DFT results

1. Pu₇GeBr₁₂ (R3̄, rhombohedral): r²SCAN+U EFG tensor eigenvalue Vzz for Ge 0.76 ×10²¹ V/m², germanium electric field gradient (EFG) asymmetry parameter 0.00, magnitude of the Ge quadrupole coupling constant 3.61 MHz, highest Ge NQR frequency 0.602 MHz
2. Ir2PdZn5 (I4/mmm): DFT-PBEsol electronic DOS in a window of about ±0.2 eV centered on the Fermi energy 0.268 states/eV per atom
3. ScTi₄Rh₅ (P4/mmm, tetragonal): DFT (r2SCAN) bulk elastic modulus 177 GPa
4. Mg2LaTaO6 (R-3): RPA@r²SCAN formation enthalpy -3.13 eV per atom
5. Pu₅S₆ (C2/m, monoclinic): DFT (r2SCAN) magnetization M 2.54 μB per atom
6. LaMg3Al2 (Immm): DFT (r2SCAN) bare conduction-electron plasma energy Ep 2.42 eV, lowest plasmon frequency 12.01 eV, localized surface plasmon resonance quality factor −ε1/ε2 at 633 nm 0.20, fraction of incident sunlight absorbed by an opaque specimen 37 %, T_lum (film thickness 10 nm) 15 %, hyperbolic bandwidth 0.00 eV
7. GaAlN2 (I-42d), (101) surface, ending in half a plane of N over Ga, from the bulk band edges: hybrid DFT (HSE06) CBM depth below vacuum 3.09 eV
8. Co2FeSi (Fm-3m): DFT (r2SCAN) Co root mean square displacement (1D RMSD) at 298 K 0.057 Å, Fe root mean square displacement (1D RMSD) at 298 K 0.057 Å, Si root mean square displacement (1D RMSD) at 298 K 0.062 Å
9. Sn₆SiO₈ (P6₃mc, hexagonal), holes: r²SCAN + spin-orbit coupling maximum power factor divided by relaxation time at 300 K 13 ×10¹⁰ W/(m K² s), maximum power factor divided by relaxation time at 600 K 12 ×10¹⁰ W/(m K² s), maximum power factor divided by relaxation time at 900 K 13 ×10¹⁰ W/(m K² s)
10. Pt₂AgB₂ (I4/mmm, tetragonal): DFT (r2SCAN) colour parameter L* 77, redness (a*) -4, b* coordinate in CIELAB colour space -1, colour coordinate C* (CIELAB) 4
11. Sn₂Sb₂Te₄S (P3̄m1, trigonal): r²SCAN+rVV10 density of states at the Fermi level with spin-orbit coupling 0.001 per eV per atom
12. Hf₂Co (I4/mcm, tetragonal): DFT (r2SCAN) magnetization M 0.00 μB per atom